Computed values

At the GGA-PBEsol level, monoclinic SbFeO2F2 [C2/c] ((100) in-plane biaxial strain of +2%) shows a max. atomic spin moment ms of 3.718 Bohr magnetons, an energy relative to the unstrained structure of 3.137 meV/atom and an average in-plane stress (σxx + σyy)/2 (tensile > 0) of 2.238 GPa.